First-principles data

compound; symmetry; method; result
CdCl2; R-3m; PBE+D3(BJ); unit-cell volume (hexagonal axes, 9 atoms) 225.1 Å³
tetragonal PbZn3O4; P-4m2, No. 115; MACE-MPA-0 (machine-learned potential); "unit cell volume 116.2 Å³; number of formula units Z 1"
YAuPb; F-43m; r²SCAN; "cell volume 313.8 Å³; number of formula units Z 4; volume per atom 26.15 Å³"
hexagonal NiGe; P63/mmc, No. 194; r²SCAN; "unit-cell volume (4 atoms) 55.00 Å³; volume per atom 13.75 Å³"